r²SCAN+rVV10 run on CaY3ZnInSe8 (space group Pmn2_1, no. 31) finished: volume of the unit cell (28 atoms) = 787.9 Å³
PET-MAD-S 1.6+D3(BJ) (machine-learned potential) run on CuInSnTeSe3 (space group P1, no. 1) finished: unit cell volume = 193.8 Å³, number of atoms in the cell = 7
r²SCAN run on Cu2SiTe3 (space group C2, no. 5) finished: unit cell volume = 624.0 Å³, number of atoms in the cell = 24, volume per atom = 26.00 Å³
PBE+U run on GdFe6Ge5Si (space group Cmcm, no. 63) finished: volume of the unit cell (Z = 4) = 731.1 Å³